First-principles data

HfGe2Si3N8 (space group R-3m) was studied in LDA, where its cell volume (hexagonal axes, 42 atoms) equals 398.2 Å³ and its volume per atom equals 9.481 Å³. lutetium monosilicide (LuSi) (space group Cmcm) was studied in r2SCAN, where its cell volume (Z = 4) equals 159.5 Å³. Within PBE, ScAlO3 (space group R32) is found to have a cell volume (hexagonal axes, 30 atoms) of 309.7 Å³ and a volume per atom of 10.32 Å³. Within MACE-MPA-0 (machine-learned potential), Y6Ir4AgAu (space group I4/mmm) is found to have a cell volume of 516.4 Å³, a number of atoms in the cell of 24 and a volume per atom of 21.52 Å³. Ta2W (space group I4/mmm) was studied in PBEsol, where its cell volume (6 atoms) equals 101.5 Å³. tantalum diselenide (TaSe2) (space group P-6m2) was studied in rev-vdW-DF2, where its cell volume (Z = 4) equals 263.3 Å³. Within PET-OMAD-S (machine-learned potential), In4BSb5 (space group Imm2) is found to have a cell volume of 609.8 Å³ and a number of formula units Z of 2. Within r2SCAN+rVV10, LiAg2Al (space group Fm-3m) is found to have a cell volume (Z = 4) of 245.0 Å³. Within r2SCAN, silver(II) sulfate (AgSO4) (space group C2/c) is found to have a cell volume of 324.5 Å³, a number of formula units Z of 4 and a volume per atom of 13.52 Å³. Within rev-vdW-DF2, SnPt3Se8 (space group C2/m) (remark: doubtful: it relaxed to a cell whose proportions differ from the given one's by over 8%) is found to have a cell volume (Z = 2) of 526.8 Å³ and a volume per atom of 21.95 Å³. Within PBEsol, HfSe2 (space group P42/nmc) is found to have a cell volume of 137.8 Å³ and a number of atoms in the cell of 6. Hf2AlSi2 (space group Immm) was studied in HSE06, where its cell volume equals 166.8 Å³ and its number of formula units Z equals 2. InGa2AlAs4 (space group C2) was studied in PBEsol, where its cell volume equals 383.3 Å³, its number of formula units Z equals 2 and its volume per atom equals 23.96 Å³. CuMnF5 (space group P-1) was studied in r2SCAN, where its cell volume equals 174.4 Å³ and its number of atoms in the cell equals 14. Within HSE06, MgZrIrIn (space group F-43m) is found to have a cell volume of 284.6 Å³, a number of atoms in the cell of 16 and a volume per atom of 17.79 Å³. Within r2SCAN, NaBa4Lu3H6O6 (space group R-3) is found to have a cell volume (hexagonal axes) of 961.2 Å³ and a number of formula units Z of 3. PbGeO4 (space group P-42_1m) was studied in r2SCAN+rVV10, where its cell volume (12 atoms) equals 137.1 Å³. Cu6GeTaS8 (space group P6_3mc) was studied in r2SCAN, where its cell volume (32 atoms) equals 606.4 Å³ and its volume per atom equals 18.95 Å³. Within r2SCAN, ScMg2 (space group P4/nmm) is found to have a cell volume of 139.3 Å³ and a number of formula units Z of 2. Within PET-OMAD-S (machine-learned potential), PbSn4S5 (space group I4/mmm) is found to have a cell volume (Z = 2) of 480.8 Å³. Fe4Ni (space group I4/m) was studied in r2SCAN, where its cell volume equals 116.1 Å³, its number of atoms in the cell equals 10 and its volume per atom equals 11.61 Å³. C9H8N2O6 (space group P-1) was studied in r2SCAN+rVV10, where its cell volume equals 465.0 Å³ and its number of atoms in the cell equals 50. Within r2SCAN, Sc8Te3Se9 (space group C2) is found to have a cell volume of 1032 Å³ and a number of atoms in the cell of 40. Within r2SCAN, NbGaAl2 (space group I4/mmm) is found to have a cell volume of 126.2 Å³ and a number of formula units Z of 2. Within PBEsol, HfZr2TiO8 (space group P-42m) is found to have a cell volume (12 atoms) of 128.2 Å³ and a volume per atom of 10.68 Å³. HfZrCS (space group P-6m2) was studied in PET-OMAD-S (machine-learned potential), where its cell volume equals 118.1 Å³ and its number of atoms in the cell equals 8. Hf2PdSb3 (space group P-4m2) was studied in PBEsol, where its cell volume (6 atoms) equals 128.9 Å³. Cs3H2F (space group Fmmm) was studied in PBEsol, where its cell volume (24 atoms) equals 688.4 Å³. LaMg3Ga2 (space group Cmmm) was studied in r2SCAN, where its cell volume equals 553.9 Å³ and its number of formula units Z equals 4. Within HSE06, ZnBe2N2 (space group I-4m2) is found to have a cell volume (20 atoms) of 183.4 Å³. Within r2SCAN+rVV10, RaPb2TeSe2 (space group P-3m1) is found to have a cell volume of 407.8 Å³ and a number of formula units Z of 2. Within r2SCAN+U, Ba2GdWO6 (space group R-3) is found to have a cell volume (hexagonal axes, 30 atoms) of 455.4 Å³.